formula; space group; functional; result
Ti6In2Si; P-62m; r²SCAN; "energy above the convex hull 44 meV per atom; cohesive energy per atom 4.52 eV atom⁻¹; Fermi-level density of states 0.68 per eV per atom; unenhanced Sommerfeld coefficient γ 14.40 mJ/(mol K²); density ρ 5.56 g/cm³"
hexagonal MgTe; P63/m; r2SCAN+rVV10; "C_v(50 K) 19.4 J/(mol K); C_v(100 K) 32.6 J/(mol K); C_v(200 K) 43.6 J/(mol K); C_v(298 K) 46.8 J/(mol K); C_v(600 K) 49.2 J/(mol K); C_v(1000 K) 49.6 J/(mol K)"